DFT results

We ran MACE-MPA-0 (machine-learned potential) on HfZrTi2O8 (Pm, #6) and found that its conventional cell volume is 232.7 Å³ and its number of formula units Z is 1.
We ran r2SCAN on Ba2ZrHfO6 (P4/mmm, #123) and found that its unit cell volume is 147.2 Å³ and its number of formula units Z is 1.
When HgZn2Te3 (Imm2) is calculated with Stillinger-Weber (force field), the conventional cell volume (Z = 2) is 360.6 Å³.
We ran r2SCAN on Fe2As (P4/nmm) and found that its conventional cell volume is 84.00 Å³ and its number of atoms in the cell is 6.
When BaSbTe3 (P2_12_12_1, #19) is calculated with r2SCAN+rVV10, the unit cell volume is 1422 Å³, the number of atoms in the cell is 40 and the volume per atom is 35.54 Å³.
When Sr2PbSnO6 (P4/mmm, #123) is calculated with MACE-MPA-0 (machine-learned potential), the unit cell volume is 148.4 Å³ and the number of atoms in the cell is 10.
We ran HSE06 on Li2Sr9Zn4O14 (C2/m, #12) and found that its unit cell volume (Z = 2) is 887.4 Å³.
We ran optB86b-vdW on NbS2Cl2 (C2/m, #12) and found that its unit cell volume is 431.4 Å³ and its number of formula units Z is 4.
We ran r2SCAN on TiNb3Mo (Cm, #8) and found that its volume of the conventional unit cell (10 atoms) is 172.4 Å³.
When bismuth tungsten oxide (Bi2WO6) (Aea2, #41) is calculated with r2SCAN, the unit cell volume is 502.2 Å³ and the number of atoms in the cell is 36.
We ran MACE-MPA-0 (machine-learned potential) on Pb2SnCdSe4 (Pm, #6) and found that its unit-cell volume is 265.3 Å³ and its number of formula units Z is 1.
We ran AM05 on K4TiO4 (P-1, #2) and found that its unit cell volume (18 atoms) is 340.3 Å³.